DFT results

With MACE-MPA-0+D3(BJ) (machine-learned potential), we obtain for HfZrTi2O8 (Cm) a volume of the unit cell of 311.1 Å³, a number of formula units Z of 2 and a volume per atom of 12.96 Å³. Calculations on B2 MgAg (Pm-3m) with optB88-vdW yield a volume of the unit cell of 36.65 Å³ and a number of formula units Z of 1. With PET-OMat-S (machine-learned potential), we obtain for Pb3SeTe2 (P-3m1, trigonal) a volume of the unit cell (Z = 1) of 201.3 Å³. Calculations on Hg3Se2S (Cm, monoclinic) with DFT-PBEsol yield a volume of the unit cell (Z = 2) of 331.8 Å³.